Simulation summary

compound; space group; functional; result
cerussite (lead(II) carbonate); -; PBE; "unit cell volume 282.6 Å³; number of formula units Z 4; volume per atom 14.13 Å³"
Ag32Sn7TcSe32; Cm; r²SCAN+rVV10; cell volume V (144 atoms) 3465 Å³
L12 CrPd3; Pm-3m; r2SCAN; volume of the unit cell (Z = 1) 59.04 Å³
L-Mg2NF; -; PBEsol; unit-cell volume (Z = 4) 175.1 Å³
Sn2SiGeO8; Immm, #71; LDA; "unit cell volume 241.9 Å³; number of formula units Z 2; volume per atom 10.08 Å³"
half-Heusler LuPtSb; -; LDA; "conventional cell volume 260.9 Å³; number of formula units Z 4"
AlGaP2; P-4m2; PBE; "unit cell volume 166.9 Å³; number of formula units Z 2; volume per atom 20.87 Å³"
La2Au3Al4Ge; P4mm, #99; r2SCAN; "unit cell volume 207.7 Å³; number of formula units Z 1; volume per atom 20.77 Å³"
LaNiSi; I4_1md, #109; WC; unit cell volume (12 atoms) 238.0 Å³
TaCu5; P4/mmm; PET-OMat-S (machine-learned potential); unit cell volume (6 atoms) 77.85 Å³
Cd4SSe3; P4/mmm, #123; PBEsol; unit-cell volume (8 atoms) 174.3 Å³
Nb4Au; C2/m; MACE-MPA-0 (machine-learned potential); "volume of the unit cell 180.2 Å³; number of atoms in the cell 10"